DFT results

B1 YN, +1.2% shear strain between [001] and [110] / SG4 / strain energy: 0.806 meV/atom / shear component of the stress tensor: 1.513 GPa
B2Al4AsSb5 (space group P3m1), +4.5% shear strain between [0001] and [1-100] / r²SCAN / strain energy: 5.306 meV/atom / shear component of the stress tensor: 1.534 GPa
SiO2 (space group P6322), -2.4% uniaxial strain along [11-20] / non-SCC DFTB (tight binding) (remark: doubtful: the cells may differ in a second way, such as a distortion that only some of them made, so their differences needn't come from the stated change) / strain energy: 1.715 meV/atom / uniaxial tensile stress (negative in compression): -1.597 GPa
Ag3NbS2TeSe (space group Cm), +2% biaxial strain in the (001) plane, other dimensions held / vdW-DF3-opt1 / strain energy: 4.530 meV/atom / mean biaxial stress (tension positive): 1.303 GPa